SevenNet-0+D3(BJ) (machine-learned potential) predicts that GeSi₃O₈ (Cmmm) has a unit cell volume of 199.0 Å³, a number of atoms in the cell of 24 and a volume per atom of 8.293 Å³. SevenNet-0 (machine-learned potential) gives rhombohedral LaAlO₃ a unit cell volume (hexagonal axes) of 334.4 Å³ and a number of atoms in the cell of 30. MS0 gives La₂SbTe (P4/mmm) a cell volume V (4 atoms) of 136.2 Å³. DFT (PBEsol) predicts that GaBN₂ (R3m) has a unit cell volume (hexagonal axes) of 102.7 Å³, a number of atoms in the cell of 12 and a volume per atom of 8.559 Å³. DFT (r2SCAN) predicts that BaAgAs (P6₃/mmc) has a cell volume (6 atoms) of 168.1 Å³ and a volume per atom of 28.02 Å³. SevenNet-0 (machine-learned potential) predicts that Zn6S5O (Pm) has a volume of the conventional unit cell of 225.6 Å³ and a number of atoms in the cell of 12. DFT (r2SCAN) predicts that CdTlAs (R3̄m) has a volume of the conventional unit cell (hexagonal axes, 18 atoms) of 502.2 Å³. r²SCAN+rVV10 gives SrAuSeF (Cmme) a cell volume V (16 atoms) of 328.8 Å³ and a volume per atom of 20.55 Å³. GFN1-xTB (tight binding) gives Al₃Ga₃P₂As₄ (Cm) a unit-cell volume (Z = 2) of 537.8 Å³ and a volume per atom of 22.41 Å³. MACE-MPA-0 (machine-learned potential) gives Sr₂ZrTiO₆ (P4/mcc) a cell volume of 266.7 Å³ and a number of atoms in the cell of 20. HSE06+D3 gives 1T-HfSe₂ a unit cell volume (Z = 1) of 76.53 Å³ and a volume per atom of 25.51 Å³. DFT (r2SCAN) predicts that Ba₂Ir₃O₈ (C2/m) has a unit cell volume (26 atoms) of 395.3 Å³. PET-OMat-S (machine-learned potential) gives HfSiC₂ (R3m) a conventional cell volume (hexagonal axes, 12 atoms) of 160.1 Å³ and a volume per atom of 13.34 Å³. hybrid DFT (HSE06) gives KTlPdClBr₃ (Pm) a unit cell volume (Z = 1) of 242.9 Å³ and a volume per atom of 34.70 Å³. DFT (r2SCAN) gives TiW (Pbcm) a conventional cell volume of 388.3 Å³, a number of formula units Z of 12 and a volume per atom of 16.18 Å³. MACE-MPA-0 (machine-learned potential) predicts that GeZr₂O₆ (C222) has a unit cell volume (18 atoms) of 415.2 Å³. HSE06+D3 predicts that AgSe₂TaO₇ (Cmcm) has a volume of the unit cell of 628.2 Å³ and a number of atoms in the cell of 44. MACE-MPA-0 (machine-learned potential) gives Y₄AsP₂Sb (P2/m) a unit cell volume of 200.0 Å³, a number of formula units Z of 1 and a volume per atom of 25.00 Å³. DFT (PBEsol) gives Tl₅Sb₄Bi (Cm) a unit cell volume (20 atoms) of 749.8 Å³. DFT (r2SCAN) predicts that Ce₂FeRu₃ (R3̄m) has a cell volume (hexagonal axes) of 315.0 Å³ and a number of atoms in the cell of 18. PET-OMat-S (machine-learned potential) gives WTiO₄ (Cmmm) (remark: doubtful: it relaxed to a cell whose proportions differ from the given one's by over 8%) a unit-cell volume of 138.4 Å³, a number of formula units Z of 2 and a volume per atom of 11.53 Å³. BLYP gives Ca2BiNbO6 (P4/mmm) a volume of the conventional unit cell (Z = 1) of 158.9 Å³ and a volume per atom of 15.89 Å³. DFT (r2SCAN) predicts that MoCrIr₂ (P4/mmm) has a unit cell volume (Z = 1) of 56.96 Å³ and a volume per atom of 14.24 Å³. DFT (r2SCAN) predicts that V₈Ir (I4/mmm) has a unit cell volume (18 atoms) of 238.2 Å³.